When Au3Zn [#71] is calculated with PBEsol, the cell volume is 131.6 Å³ and the number of atoms in the cell is 8.

We ran r2SCAN on ε-Bi2O3 and found that its cell volume (20 atoms) is 363.8 Å³.

We ran SevenNet-0 (machine-learned potential) on BaCa3Au2O4Cl2 [#6] and found that its cell volume (12 atoms) is 256.5 Å³.

We ran SevenNet-0 (machine-learned potential) on SnSi3Ge4 [#160] and found that its cell volume (hexagonal axes) is 565.0 Å³, its number of formula units Z is 3 and its volume per atom is 23.54 Å³.

We ran PBE+D3(BJ) on Ca3Ga2O5Cl2 [#139] and found that its cell volume is 339.4 Å³ and its number of formula units Z is 2.

When Cr2Pd6Ni [#69] is calculated with r2SCAN (remark: not the ground state; doubtful), the cell volume is 513.1 Å³, the number of atoms in the cell is 36 and the volume per atom is 14.25 Å³.

We ran r2SCAN on CaSc2AlO [#123] and found that its cell volume (5 atoms) is 91.50 Å³.

We ran PET-OMat-S (machine-learned potential) on PtCuIr [#216] and found that its cell volume (12 atoms) is 189.2 Å³.

When Rb2Li2SSe [#99] is calculated with r2SCAN, the cell volume is 149.9 Å³ and the number of atoms in the cell is 6.

We ran PBEsol on rocksalt ScSe and found that its cell volume is 157.1 Å³ and its number of atoms in the cell is 8.

We ran r2SCAN on MgZrNi4 [F-43m] and found that its cell volume is 314.9 Å³ and its number of formula units Z is 4.

We ran r2SCAN on Ir3PtGa4 [#123] and found that its cell volume (Z = 1) is 113.0 Å³ and its volume per atom is 14.13 Å³.

We ran r2SCAN+rVV10 on AlGe2S4 [Fd-3m] and found that its cell volume is 1128 Å³ and its number of formula units Z is 8.

When ZrMoRu2P2 [#11] is calculated with r2SCAN, the cell volume (12 atoms) is 172.1 Å³.

We ran r2SCAN on Ti2InC [#194] and found that its cell volume is 120.1 Å³ and its number of atoms in the cell is 8.

We ran PBEsol on Si5Ge7 [#5] and found that its cell volume is 460.8 Å³ and its number of atoms in the cell is 24.